Compound; Space group; Case; Method; Result
Si₇Sn; R3; +4.5% biaxial strain in the (0001) plane; MS2; calculated VBM–CBM gap 0.00 eV
Al₈Ti; I4/mmm; -; PBEsol; calculated VBM–CBM gap 0.00 eV
Ag₂BaGeSe₃Te; P1; -; r2SCAN+rVV10 shifted to the HSE06 gap; "long-wavelength index of refraction 2.78; electronic contribution to the dielectric constant 7.72; n(589 nm) 3.12; birefringence in the long-wavelength limit 0.224; optical birefringence at 589 nm 0.367; E_onset (direct absorption, α = 1/μm) 1.82 eV"
Ta2Nb5; R-3m; -; r2SCAN; cell volume per atom 18.0 Å3/atom